Calculated properties

[r2SCAN] Ba4Au3Sn [Pmm2]: N(EF) = 0.65 per eV per atom
[HSE06] Hf4Au4InGa3 [P-43m], at 2 GPa: unit cell dimension a = 6.256 angstrom, mass per unit volume = 12.38 g/cc, mean nearest-neighbour (NN) spacing = 2.694 angstrom, minimum first-shell distance around Ga = 2.694 angstrom, distance from gallium to the furthest atom in its first coordination sphere = 2.694 angstrom, relative volume change = -1.461 %
[r²SCAN+rVV10] Bi3GeSe6 (130) surface [Cmc21] (remark: perhaps lowered by a distortion): E_surf = 0.33 J m⁻²
[HSEsol] K2HgGeSe4 [I-42m]: total magnetic moment per atom = 0.00 Bohr magnetons per atom